Q: What does r²SCAN+rVV10 give for La6Ge6V5S22 (#2)?
A: The volume of the unit cell is 817.8 Å³ and the number of atoms in the cell is 39.

Q: What does r2SCAN give for NiPtCu8 (#10)?
A: The volume of the unit cell (Z = 1) is 118.1 Å³.